At the PBEsol+DMFT level, Ba2RuRhGe2 [P-4m2] shows a γel of 8.568 mJ/(mol K²).
According to DFT-r2SCAN, CuCdVO4 [Cmcm] has a vib. entropy (50 K) of 21.0 J/(mol K), a vib. entropy (100 K) of 58.1 J/(mol K), a vib. entropy (200 K) of 123.9 J/(mol K), a vib. entropy (298 K) of 174.3 J/(mol K), a vib. entropy (600 K) of 280.7 J/(mol K) and a vib. entropy (1000 K) of 365.4 J/(mol K).
According to DFT-r2SCAN, HfTa4Nb3 [P4/mmm] has an E_hull of 61 meV/atom, a cohesive energy Ec of 7.13 eV atom⁻¹, a density of states at the Fermi level of 1.38 per eV per atom, an unenhanced Sommerfeld coefficient γ of 26.08 mJ/(mol K²), a D_calc of 13.23 g cm⁻³ and a ΔEf with SOC of 0.051 eV atom⁻¹.
At the r2SCAN+DMFT at 600 K with a fixed double counting level, CoNiSi4 [P4/mmm] shows a percentage of magnetic-ion-derived states at the poorer edge of the DMFT gap Eg, reported as 0 if Eg is zero or set by a wide band of 0.00 % and an electronic heat capacity coefficient by DMFT of 2.406 mJ/(mol K²).